* Eu2Cu3Ag6In8 in R-3m: r²SCAN mean linear thermal expansion at 300 K in the full quasi-harmonic approximation by r2SCAN 25.4 10⁻⁶/K, share of the positive part of the expansion at 300 K that modes with a negative Grüneisen parameter cancel, by r2SCAN 0.00 %, product of Young's modulus and the square of r2SCAN's mean linear expansion at 300 K 39.3 J/(m³ K²)